Computed values

Q: What does r2SCAN+U give for Zn₂Ti₂O₅ (space group C2/m)?
A: The total magnetic moment is 0.00 μB/formula unit.

Task: estimate the PBE result for NbWRh₃Co₃ (space group P4̄m2) (remark: another spin order may be lower).
Answer: total magnetic moment 0.67 μB/formula unit

Task: estimate the r2SCAN+U result for NpWO₆ (space group R3̄).
Answer: total magnetic moment 0.00 μB/formula unit

Task: estimate the MS2 result for PtCuBe₂ (space group Fm3̄m).
Answer: total magnetic moment 0.00 μB/formula unit